ordered Mg<sub>0.5</sub>Zn<sub>0.5</sub>Ag (Fm-3m), start: PBEsol by G0W0 from PBEsol => excited-electron lifetime at 2 eV from one-shot GW on top of PBEsol 16.1 fs, electron IMFP at 2 eV from PBEsol-based G0W0 16.9 nm, PBEsol+G0W0 quasiparticle lifetime of holes 2 eV below the Fermi level 9.9 fs, PBEsol+G₀W₀ inelastic mean free path (IMFP) of 2 eV holes 10.6 nm, electron IMFP at 5 eV from PBEsol-based G0W0 4.4 nm